Simulation summary

PBEsol+DMFT gives VAu7 (space group Fm-3m) (cell parameters taken from VRh7) a largest screened d-shell local moment in the paramagnetic phase of 3.112 Bohr magnetons and a maximum instantaneous local moment of a d shell of 3.350 Bohr magnetons.
DFT-r2SCAN gives SrAl4O7 (space group C2/c) a Fröhlich polaron constant α of conduction electrons of 2.42, an electron-polaron binding energy Eb of 157 meV, a polaron-renormalized electron effective mass of 0.70 m_0, a dimensionless Fröhlich hole–phonon coupling constant of 7.46 and a mean LO phonon frequency ωLO of 63 meV.
LDA (VWN) predicts that AlB2-type WB2 has a near-Fermi-level density of states (DOS, window half-width ≈ 0.4 eV) of 0.437 states/eV per atom.
HSE12+SOC predicts that fluorite-type AuAl2 has a near-Fermi-level density of states (DOS, window half-width ≈ 0.2 eV) of 0.246 states/eV per atom and an average vF of 12.16 10⁵ m/s.